First-principles data

| compound | space group | theory | film's extinction coefficient k at 365 nm | film's refractive index n at 365 nm |
|---|---|---|---|---|
| PaSc3Ru3 | R-3, No. 148 | r2SCAN, with independent particles | 3.12 | 2.90 |